Formula & Space group & System & Functional & Remark & Result & lab value \\
\hline
triclinic CdCl8Sn2Sr & P-1 & - & r2SCAN+rVV10 & - & electrons per atom (filled shells, Cd 4d) 10; band centre from the valence band top (filled shells, Cd 4d) -7.64 eV; electrons per atom (filled shells, Sn 5s) 1.9; band centre from the valence band top (filled shells, Sn 5s) -4.31 eV; electrons per atom (filled shells, Sn 5p) 1.3; electrons per atom (filled shells, Cl 3p) 5.6 & - \\
Y3NiIn5 & P-62m & - & r2SCAN & - & mean interband ε2 from 800 to 2500 nm 31 & - \\
zinc-blende MgSe & F-43m & - & r2SCAN & - & density 3.275 g/cm³; mean distance to the nearest neighbour 2.572 Å; lattice constant a 5.939 Å; mean distance from Mg to its 4 nearest neighbours 2.572 Å & MgSe (rock salt, Fm-3m): density = 4.2 g/cm³ \\
triclinic F7PSn & P1 & F_i defect, at the chemical potential limit most favorable to the defect & r2SCAN+rVV10 with HSE06 band edges & - & formation energy with Fermi level at valence band top (charge +1) -0.93 eV; formation energy with Fermi level at valence band top (charge 0) 2.09 eV; formation energy with Fermi level at valence band top (charge -1) 4.61 eV & - \\
monoclinic Cd3GaIn2S3Sb3 & Cm & - & r2SCAN & - & volume 29 Å³ per atom & - \\
SrZn2O3 & Immm & F on O's site, site 2c at 0.5 0.5 0 & HSE06 & - & transition level above valence band (+1/0) 2.97 eV; transition level below conduction band (+1/0) 0.01 eV & - \\
La4SiPSe2 & P2/m & - & r2SCAN+rVV10 & - & calculated band gap 0.0 eV & - \\
Te in place of Ge or Si at the interface of Si0.5Ge0.5 on Si(110) & - & 1.19×10¹⁴ per cm² & r2SCAN & the alloy is an ordered stand-in & segregation energy (from the interior of Si) -0.02 eV; segregation energy (from the interior of Si0.5Ge0.5) 0.00 eV; partition energy (inside Si0.5Ge0.5 less inside Si) -0.02 eV & - \\